First-principles data

WRh5 in P-62m, hexagonal by r²SCAN+SOC -> volume of the conventional unit cell (6 atoms) 83.75 Å³
Al2O3 in Cc, monoclinic by r2SCAN meta-GGA -> volume of the conventional unit cell (20 atoms) 251.8 Å³
WPd5Pt3 in Imm2, orthorhombic by PET-OMAD-S (machine-learned potential) -> volume of the conventional unit cell 264.4 Å³, number of atoms in the cell 18
BaMnF4 in Cmc21 by LAK -> volume of the conventional unit cell (24 atoms) 384.7 Å³, volume per atom 16.03 Å³